According to HSE06, La2I5 (P21/m, #11) has a size of the largest magnetic moment inside any lanthanum atomic sphere of 0.18 μB.
According to HSE06, Li3MgNi3O8 (P1, #1) has a size of the largest magnetic moment inside any nickel atomic sphere of 0.89 μB.